DFT results

With hybrid DFT (HSE06), we obtain for CaNiAuSi2 [I-4m2] a bulk modulus of 109 GPa.

Calculations on columbite CaNb2O6(100) on a rocksaline MgMoN2(0001) substrate with r2SCAN+rVV10 with HSE06 band edges yield a valence offset (film less substrate) of -5.05 eV and a conduction offset (film less substrate) of -1.05 eV.

With r2SCAN+rVV10, we obtain for BaGeP [P21/m] a formation energy of -0.83 eV/atom.

With r2SCAN+U shifted to the HSE06 gap, we obtain for Sr2YCu2MnO7 [Ima2] a refractive index at long wavelengths of 2.32, an electronic permittivity of 5.37, a refractive index at 589 nm of 2.71, a birefringence at long wavelengths of 0.329, a birefringence at 589 nm of 0.628 and an onset of direct absorption at 1 per μm of 2.26 eV.

With r2SCAN+rVV10, we obtain for Cs2LiAmCl6 [Fm-3m] a mean Bader basin volume (Cs) of 37.1 Å³, a mean Bader basin volume (Li) of 3.7 Å³, a mean Bader basin volume (Am) of 19.2 Å³ and a mean Bader basin volume (Cl) of 32.0 Å³.

Calculations on La2Rh3AgGe4 [P-4m2] with DFT (r2SCAN) yield a plasma frequency of 3.97 eV, a rms Fermi velocity of 4.26 ×10⁵ m/s, a resistivity times mean free path of 14.2 ×10⁻¹⁶ Ω m², a lowest plasma frequency of 2.66 eV, a highest plasma frequency of 4.49 eV and a resistivity times mean free path along best axis of 11.3 ×10⁻¹⁶ Ω m².

With DFT (r2SCAN), we obtain for MnCo3 [I4/mmm] a nearest neighbours (Co–Co) of 2.46 Å and a nearest neighbours (Mn–Co) of 2.46 Å.

With r2SCAN+rVV10, we obtain for Sr9Sb3N2 [P-3m1] a plasma frequency of 2.11 eV, a rms Fermi velocity of 5.19 ×10⁵ m/s, a resistivity times mean free path of 59.0 ×10⁻¹⁶ Ω m², a lowest plasma frequency of 1.97 eV, a highest plasma frequency of 2.17 eV and a resistivity times mean free path along best axis of 55.6 ×10⁻¹⁶ Ω m².

With r2SCAN+rVV10 with HSE06 band edges, we obtain for cubic SrTiO3(100) on an orthorhombic RuP2(101) substrate a valence offset (film less substrate) of -2.36 eV and a conduction offset (film less substrate) of -0.07 eV.

Calculations on the VO2 (010) surface [Pca21] (outermost layer O, subsurface V, O and O, from the bulk band edges) with hybrid DFT (HSE06) yield a surface electron affinity of 5.91 eV.

With r2SCAN+rVV10, we obtain for C18H12N2O6 [P-1] an electron effective mass of 12.00 m_e.

Calculations on KGaSi [P-6m2] with PBEsol on HSE06 bands + SOC yield an electron mobility at 300 K (mean over directions) of 179.9 cm²/(V s), an electron mobility at 300 K (in the basal plane) of 225.2 cm²/(V s), an electron mobility at 300 K (along c) of 89.20 cm²/(V s), a hole mobility at 300 K (mean over directions) of 285.1 cm²/(V s), a hole mobility at 300 K (in the basal plane) of 387.3 cm²/(V s) and a hole mobility at 300 K (along c) of 80.79 cm²/(V s).